Computed values

| crystal | space group | system | method | remark | result |
|---|---|---|---|---|---|
| CASN | #4 | - | r2SCAN meta-GGA | - | lowest optical phonon at the zone centre (negative if imaginary) 183.2 cm⁻¹ |
| YAgGe<sub>2</sub>S<sub>4</sub> | #10 | - | DFT-LDA | - | lowest optical phonon at the zone centre (negative if imaginary) -33.39 cm⁻¹ |
| Sr2MgZnBi4 | I-4m2 | - | SevenNet-0 (machine-learned potential) | - | lowest optical phonon at the zone centre (negative if imaginary) 20.00 cm⁻¹ |
| In<sub>3</sub>GaSe<sub>3</sub>S | #160 | at 2 GPa | rVV10 | - | lowest optical phonon at the zone centre (negative if imaginary) 25.15 cm⁻¹ |
| MgCdSeTe | R3m | - | DFT (PBEsol) | - | lowest optical phonon at the zone centre (negative if imaginary) 38.33 cm⁻¹ |
| PbGeAs<sub>2</sub> | #122 | - | DFT (PBEsol) | - | lowest optical phonon at the zone centre (negative if imaginary) 29.44 cm⁻¹ |
| Nb-Ni-Ga compound NbNi<sub>6</sub>Ga | #187 | - | SevenNet-l3i5 (machine-learned potential) | - | lowest optical phonon at the zone centre (negative if imaginary) 110.8 cm⁻¹ |
| VSnSSe<sub>3</sub> | #8 | on the lattice of ZrSnSSe3 | rVV10 | doubtful: the cells may differ in a second way, such as a distortion that only some of them made, so their differences needn't come from the stated change | lowest optical phonon at the zone centre (negative if imaginary) 17.09 cm⁻¹ |
| HfPt2Au | I4/mmm | - | r2SCAN meta-GGA | - | lowest optical phonon at the zone centre (negative if imaginary) 108.6 cm⁻¹ |
| K4Na2PBi | P-6m2 | - | DFT (PBEsol) | - | lowest optical phonon at the zone centre (negative if imaginary) 48.02 cm⁻¹ |
| Hf-Nb-Rh-Zn compound Hf<sub>2</sub>NbRh<sub>6</sub>Zn<sub>3</sub> | #71 | -2.25% uniaxial strain along [010], other dimensions held | MACE-MPA-0 (machine-learned potential) | - | lowest optical phonon at the zone centre (negative if imaginary) 57.53 cm⁻¹ |
| MgCd<sub>3</sub>S<sub>3</sub>Se | #156 | at 4 GPa | DFT-LDA | - | lowest optical phonon at the zone centre (negative if imaginary) 26.60 cm⁻¹ |
| Mn-Co-Ni-Tl compound MnCoNiTl | #216 | - | r2SCAN meta-GGA | - | lowest optical phonon at the zone centre (negative if imaginary) 167.5 cm⁻¹ |
| MgPd2Zn | Fm-3m | - | DFT (PBEsol) | - | lowest optical phonon at the zone centre (negative if imaginary) 132.4 cm⁻¹ |
| cesium sodium sulfide (CsNaS) | #187 | - | DFT (PBEsol) | - | lowest optical phonon at the zone centre (negative if imaginary) 70.47 cm⁻¹; mean electronic relative permittivity 3.916; long-wavelength refractive index (mean over directions) 1.979 |
| In4Al2NSbAs4 | Pm | - | r2SCAN meta-GGA | - | lowest optical phonon at the zone centre (negative if imaginary) 35.83 cm⁻¹ |
| lanthanum ruthenium boride (LaRu<sub>2</sub>B<sub>2</sub>) | #70 | - | HSE06 hybrid DFT | - | lowest optical phonon at the zone centre (negative if imaginary) 81.26 cm⁻¹ |
| magnesium oxide | #156 | on the lattice of ZnO | SevenNet-0 (machine-learned potential) | - | lowest optical phonon at the zone centre (negative if imaginary) 92.40 cm⁻¹ |
| ordered VS<sub>1.5</sub>Te<sub>0.5</sub> | #156 | - | rVV10 | - | lowest optical phonon at the zone centre (negative if imaginary) 24.01 cm⁻¹ |
| Cd<sub>2</sub>Zn<sub>2</sub>S<sub>3</sub>Te | #160 | - | SG4 | - | lowest optical phonon at the zone centre (negative if imaginary) 20.57 cm⁻¹ |
| HfZrO4 | P2/c | - | r2SCAN meta-GGA | - | lowest optical phonon at the zone centre (negative if imaginary) 112.8 cm⁻¹; mean lattice thermal conductivity at 300 K 12.12 W/(m K); mean lattice thermal conductivity at 300 K with a single isotope of each element 12.18 W/(m K) |
| cesium mercury scandium fluoride (CsHgScF<sub>6</sub>) | #149 | - | PET-MAD-S 1.6 (machine-learned potential) | - | lowest optical phonon at the zone centre (negative if imaginary) 46.75 cm⁻¹ |
| L21 TaCo<sub>2</sub>Al | - | -2.25% uniaxial strain along [110], other dimensions held | EAM (force field) | - | lowest optical phonon at the zone centre (negative if imaginary) 185.3 cm⁻¹ |
| CdGa2Te4 | R-3m | - | r2SCAN+D3(BJ) | - | lowest optical phonon at the zone centre (negative if imaginary) 16.43 cm⁻¹ |